Within r2SCAN+rVV10, CuCs3TeS9 (Cmce) is found to have a unit-cell volume of 3269 Å³ and a number of atoms in the cell of 112.